At the r2SCAN+rVV10 with HSE06 band edges level, a vanadium dopant on a calcium site in calcium lanthanum silver telluride CaLaAgTe3 [P21/m] (under the most favorable growth conditions for the defect) (remark: further charges may be stable) shows a formation energy (E_F = E_g/2) of 0.52 eV.
According to r2SCAN+rVV10 with HSE06 band edges, a tellurium-site vacancy (VTe) in Ge2TeSe [R3m] (under the most favorable growth conditions for the defect) has a formation energy (E_F = E_g/2) of 1.08 eV.
At the r2SCAN with HSE06 band edges level, a phosphorus dopant on a silicon site (PSi) in Zn2GeSiN4 [I-4] (Δμ from equilibrium with the host's decomposition products) shows a formation energy (E_F = E_g/2) of -0.26 eV.
At the r2SCAN with HSE06 band edges level, a sodium dopant on a silicon site (NaSi) in zincblende GeSi [F-43m] (under the most favorable growth conditions for the defect) shows a formation energy (E_F = E_g/2) of 3.40 eV.
According to r2SCAN+rVV10 with HSE06 band edges, a lead dopant on a bismuth site (PbBi) in tetradymite-type Bi2TeSe2 (under the most favorable growth conditions for the defect) has a formation energy (E_F = E_g/2) of 0.13 eV.
At the r2SCAN with HSE06 band edges level, a germanium antisite on the silicon site (GeSi) in Ge3SiO8 [P3221] (under the most favorable growth conditions for the defect) shows a formation energy (E_F = E_g/2) of 0.27 eV.
At the r2SCAN+rVV10 with HSE06 band edges level, a hydrogen-site vacancy (VH) in C6H4Ag2N8 [Pna21] (4a site (0.15, 0.78, 0.26), in equilibrium with the host's decomposition products) shows a formation energy (E_F = E_g/2) of 1.93 eV.
According to r2SCAN+rVV10 with HSE06 band edges, interstitial N in h-BN [P63/mmc] (in the growth that favours it most) has a formation energy (E_F = E_g/2) of 5.47 eV.
According to r2SCAN with HSE06 band edges, As on S's site in MgMo3S4 [P-1] (site 2i at 0.29 0.36 0.64, in the growth that favours it most) (remark: further charges may be stable) has a formation energy (E_F = E_g/2) of 0.76 eV.
At the r2SCAN with HSE06 band edges level, a hydrogen interstitial (H_i) in Hf2ON2 [P1] (under the most favorable growth conditions for the defect) shows a formation energy (E_F = E_g/2) of 0.47 eV.
At the r2SCAN with HSE06 band edges level, a nitrogen dopant on an oxygen site (NO) in Sr3Al3Ge2SbO14 [P321] (Wyckoff position 6g (0.16, 0.7, 0.33), chemical potential limit giving the lowest defect formation energy) shows a formation energy (E_F = E_g/2) of 3.40 eV.
At the r2SCAN with HSE06 band edges level, a hafnium antisite on the zirconium site (HfZr) in hafnium zirconium oxide Hf3ZrO8 [P-1] (under the most favorable growth conditions for the defect) (remark: further charges may be stable; Its formation energy is below zero at every Fermi level, so either the crystal takes up this defect in bulk, or a competing phase that would limit it isn't listed) shows a formation energy (E_F = E_g/2) of -0.19 eV.
At the r2SCAN with HSE06 band edges level, a nitrogen dopant on an oxygen site (NO) in 2H-CuInO2 [P63/mmc] (under the most favorable growth conditions for the defect) (remark: further charges may be stable) shows a formation energy (E_F = E_g/2) of 3.56 eV.
According to r2SCAN with HSE06 band edges, an antimony dopant on a tin site (SbSn) in Zn2Sn2AsP3 [C2] (under the most favorable growth conditions for the defect) has a formation energy (E_F = E_g/2) of 1.02 eV.
According to r2SCAN+rVV10 with HSE06 band edges, a magnesium-site vacancy (VMg) in magnesium indium aluminum telluride MgInAlTe4 [I-4] (under the most favorable growth conditions for the defect) (remark: further charges may be stable) has a formation energy (E_F = E_g/2) of 0.94 eV.
According to r2SCAN with HSE06 band edges, N on O's site in scheelite LuNbO4 [I41/a] (in the growth that favours it most) (remark: further charges may be stable) has a formation energy (E_F = E_g/2) of 1.90 eV.
According to r2SCAN with HSE06 band edges, a fluorine dopant on an oxygen site (FO) in monoclinic double perovskite Sr2CaMoO6 (Wyck. 4e, frac. coords 0.36 0.23 0.05, defect's lowest-energy growth limit) (remark: further charges may be stable) has a formation energy (E_F = E_g/2) of -1.14 eV.
At the r2SCAN with HSE06 band edges level, a hydrogen interstitial (H_i) in Zn2SnSiN4 [Pmn21] (under the most favorable growth conditions for the defect) shows a formation energy (E_F = E_g/2) of 0.87 eV.
At the r2SCAN with HSE06 band edges level, an aluminum dopant on a zirconium site (AlZr) in lead zirconium titanium oxide Pb3ZrTi2O9 [Cm] (under the most favorable growth conditions for the defect) (remark: further charges may be stable) shows a formation energy (E_F = E_g/2) of 0.10 eV.
At the r2SCAN with HSE06 band edges level, a fluorine interstitial (F_i) in wurtzite GaN (under the most favorable growth conditions for the defect) shows a formation energy (E_F = E_g/2) of 4.03 eV.
At the r2SCAN with HSE06 band edges level, a hydrogen interstitial (H_i) in NASICON-type SrZr4(PO4)6 (under the most favorable growth conditions for the defect) shows a formation energy (E_F = E_g/2) of 0.98 eV.
According to r2SCAN+rVV10 with HSE06 band edges, a tin antisite on the arsenic site (SnAs) in chalcopyrite MgSnAs2 (under the most favorable growth conditions for the defect) has a formation energy (E_F = E_g/2) of 1.50 eV.
At the r2SCAN with HSE06 band edges level, a phosphorus-site vacancy (VP) in iridium phosphide IrP2 [P21/c] (Wyck. 4e, frac. coords 0.34 0.62 0.13, defect's lowest-energy growth limit) (remark: further charges may be stable) shows a formation energy (E_F = E_g/2) of 2.76 eV.
According to r2SCAN+rVV10 with HSE06 band edges, a fluorine dopant on a selenium site (FSe) in Si2SeS3 [Cm] (under the most favorable growth conditions for the defect) has a formation energy (E_F = E_g/2) of 1.77 eV.